DFT results

Compound; Space group; Method; Result
N2O7W; P-1, No. 2; r2SCAN+rVV10; "unit cell volume (Z = 8) 1038 Å³; volume per atom 12.97 Å³"
CoF6Sn; R-3, No. 148; SevenNet-0 (machine-learned potential); "unit cell volume (hexagonal axes) 350.5 Å³; number of formula units Z 3; volume per atom 14.60 Å³"
Hf6N; R-3; r²SCAN; "unit cell volume (hexagonal axes) 411.0 Å³; number of formula units Z 3; volume per atom 19.57 Å³"
Cu2O5Y2; Pnma, No. 62; r2SCAN+U; "unit cell volume (Z = 4) 496.1 Å³; volume per atom 13.78 Å³"
Fr3LaF6; I4/m; PET-MAD-S 1.6+D3(BJ) (machine-learned potential); "conventional cell volume 535.6 Å³; number of formula units Z 2"
Ba3H2Sn; Cmcm, No. 63; r²SCAN; "unit cell volume (24 atoms) 789.4 Å³; volume per atom 32.89 Å³"
O8Ti3W; Immm, No. 71; r²SCAN; "unit-cell volume 257.8 Å³; number of atoms in the cell 24"
Fe3Pt13; Amm2, No. 38; r²SCAN; "volume of the conventional unit cell 477.4 Å³; number of atoms in the cell 32"